With LAK, we obtain for trigonal Cr5Te8 (space group P-3m1) a net moment of 14.39 μB/formula unit.
With r2SCAN+U, we obtain for monoclinic Co2P5O16 (space group P2/c) (remark: the magnetic order is undecided) a magnetic moment of 1.00 μB per formula unit.
Calculations on Bi2SnTe4 (space group R-3m) with HSEsol yield a total magnetic moment of 0.00 μB per formula unit.
Calculations on rhombohedral Li2TeI6 (space group R-3) with r2SCAN+rVV10 yield a magnetic moment of 0.00 μB/formula unit.